First-principles data

HSE06 run on tetragonal Tl4SrSe3 in I4/mcm, tetragonal finished: calculated band gap = 0.61 eV
r²SCAN+U run on monoclinic LaCoO3 in C2/c, monoclinic finished: density = 7.12 g/cm³ [measured: LaCoO3 (R-3c): density = 7280 kg/m³, or 7.28 g/cm³ (298 K, theoretical density from lattice constants)]
GGA-PBE run on cubic Cs2NiBr6 in Fm-3m, cubic finished: density = 4.10 g/cm³, energy above competing phases = 7 meV/atom, cohesive energy = 2.59 eV/atom
r²SCAN run on monoclinic Na3LuF6 in P21/m, monoclinic finished: density = 4.78 g/cm³, energy above competing phases = 28 meV/atom, cohesive energy = 4.81 eV/atom